Computed values

Within r2SCAN+rVV10, Ni5CoPtFe in P4/mmm, No. 123 is found to have a net spin moment of 1.14 Bohr magnetons per atom.
Within r2SCAN, AlCoVTi in F-43m, No. 216 is found to have a net spin moment of 0.75 Bohr magnetons per atom.
Pb3HfMn2O9 in P-3m1 was studied in LDA+U, where its net spin moment equals 0.00 Bohr magnetons per atom.
LaYMg4 in F-43m was studied in r2SCAN, where its net spin moment equals 0.00 Bohr magnetons per atom.
ReCs2I2Br4 in I4/mmm, No. 139 was studied in r2SCAN+rVV10, where its net spin moment equals 0.00 Bohr magnetons per atom.
Within r2SCAN, PdFe4Hf in F-43m, No. 216 is found to have a net spin moment of 1.60 Bohr magnetons per atom.
Within r2SCAN, MoLa2O6 in I-42m, No. 121 is found to have a net spin moment of 0.00 Bohr magnetons per atom.
BiTl in Pm-3m, No. 221 was studied in r2SCAN+rVV10, where its net spin moment equals 0.00 Bohr magnetons per atom.
Within r2SCAN, Ni9Ge4B2 in I-42m, No. 121 is found to have a net spin moment of 0.00 Bohr magnetons per atom.
Zr3TiN4 in P-3m1 was studied in r2SCAN, where its net spin moment equals 0.00 Bohr magnetons per atom.
Within r2SCAN, MoBa2N2 in I-4, No. 82 (remark: the magnetic order is undecided) is found to have a net spin moment of 0.02 Bohr magnetons per atom.
Cu2Si2As3P in C2 was studied in r2SCAN, where its net spin moment equals 0.00 Bohr magnetons per atom.
Sm3BO3S3 in P-1, No. 2 was studied in r2SCAN (remark: 4f moments left out), where its net spin moment equals 0.00 Bohr magnetons per atom.
GaZnBa4N4 in C2/m, No. 12 was studied in optB86b-vdW, where its net spin moment equals 0.00 Bohr magnetons per atom.
V2Al5Fe in Cmmm was studied in MS-PBEl, where its net spin moment equals 0.63 Bohr magnetons per atom.
Within r2SCAN+rVV10, As in I-43m is found to have a net spin moment of 0.00 Bohr magnetons per atom.